Computed values

compound, space group, method, calculated optical gap by G0W0 and the Bethe-Salpeter equation [eV], energy of the lowest direct exciton by G0W0 and the Bethe-Salpeter equation [eV], calculated binding energy of the exciton that the optical gap counts [eV]
ordered Ba0.2Sr0.8O, "C2/m, #12", G0W0 with the Bethe-Salpeter equation (from r2SCAN), 4.60, 4.65, 0.52